First-principles data

Task: estimate the PBEsol result for the (110) surface of CrMn2C (Cmcm) (10.1 Å film) (remark: doubtful).
Answer: vacuum work function 4.26 eV

Task: estimate the r²SCAN result for the (001) surface of Pd2Ag (I4/mmm) (ending in Pd over Pd).
Answer: vacuum work function 5.11 eV

Task: estimate the r²SCAN result for a (10-11) slab of SrV<sub>6</sub>O<sub>11</sub> (No. 194) (terminated by a half layer of O over V).
Answer: vacuum work function 3.71 eV

Task: estimate the r²SCAN result for a (0001) slab of BaCdInBi<sub>2</sub> (No. 166).
Answer: vacuum work function 4.14 eV

Q: What does r²SCAN give for a (10-10) slab of PdNiGe (No. 189) (5.4 Å film)?
A: The vacuum work function is 4.63 eV.

Task: estimate the r²SCAN result for a (010) slab of Ti<sub>2</sub>HgN (No. 63).
Answer: vacuum work function 4.70 eV

Task: estimate the r²SCAN result for a (10-10) slab of Y<sub>3</sub>CBi (No. 194) (5.8 Å film).
Answer: vacuum work function 3.49 eV

Task: estimate the r²SCAN result for a (100) slab of PdPtZn (No. 6) (terminated by Pd over Zn and Pd).
Answer: vacuum work function 4.63 eV

Q: What does r²SCAN give for a (150) slab of Ca<sub>2</sub>Pd<sub>4</sub>Ge<sub>3</sub> (No. 64)?
A: The vacuum work function is 3.64 eV.

Q: What does r²SCAN give for the (100) surface of Fe3PtNi2 (Pmma) (3.6 Å film)?
A: The vacuum work function is 4.76 eV.

Q: What does PBEsol give for a (011) slab of Ca<sub>2</sub>TcC<sub>2</sub> (No. 62)?
A: The vacuum work function is 2.00 eV.

Q: What does r²SCAN give for a (112) slab of ZrNiP<sub>2</sub> (No. 129) (terminated by P over Zr)?
A: The vacuum work function is 4.41 eV.

Q: What does r²SCAN give for the (101) surface of BaMgGe (P4/nmm) (ending in Ba over Mg)?
A: The vacuum work function is 1.83 eV.

Task: estimate the r²SCAN result for the (112) surface of ScHfB4 (Pmma).
Answer: vacuum work function 4.02 eV

Q: What does HSE12s give for a (10-10) slab of Ti<sub>6</sub>In<sub>2</sub>N (No. 164) (10.2 Å film)?
A: The vacuum work function is 4.24 eV.

Task: estimate the r2SCAN+rVV10 result for the (10-10) surface of Bi2In2Te5 (P-3m1) (ending in BiTe2 over In2Te).
Answer: vacuum work function 4.51 eV

Q: What does r²SCAN give for the (10-10) surface of Ca2Ni3CuSi2 (P3m1) (ending in half a plane of CaNi2 over 2 Si)?
A: The vacuum work function is 3.62 eV.

Task: estimate the r²SCAN result for a (310) slab of W<sub>2</sub>Tc<sub>3</sub> (No. 136).
Answer: vacuum work function 4.57 eV

Q: What does LDA give for a (210) slab of A15 Mo<sub>3</sub>Ir?
A: The vacuum work function is 4.78 eV.

Q: What does r²SCAN give for a (110) slab of V<sub>5</sub>SiB<sub>2</sub> (No. 140) (terminated by a half layer of V over B)?
A: The vacuum work function is 4.14 eV.

Q: What does r2SCAN+rVV10 give for the (001) surface of Y3GaS (Cmcm) (ending in YGa over Y)?
A: The vacuum work function is 3.15 eV.

Task: estimate the r²SCAN result for a (011) slab of Ag<sub>2</sub>AlF<sub>6</sub> (No. 14) (terminated by F over AgF, F and AgF<sub>2</sub>).
Answer: vacuum work function 7.15 eV

Task: estimate the rVV10 result for a freestanding sheet of TaSe<sub>2</sub> (two layers, turned 180°, Se over Se).
Answer: vacuum work function 4.84 eV

Task: estimate the r²SCAN result for the (211) surface of Ru3Ge7 (Im-3m).
Answer: vacuum work function 4.57 eV